HfScTa₄ in F-43m by PBEsol -> volume of the unit cell 472.2 Å³, number of atoms in the cell 24
TiNb₆Mo₃ in C2/m by r²SCAN -> unit cell volume 340.6 Å³, number of formula units Z 2
SrSnF₆ in Fm-3m by PBEsol -> unit-cell volume 667.9 Å³, number of atoms in the cell 32, volume per atom 20.87 Å³
Hf₂Pd in I4/mmm by r²SCAN -> cell volume V (6 atoms) 115.6 Å³, volume per atom 19.27 Å³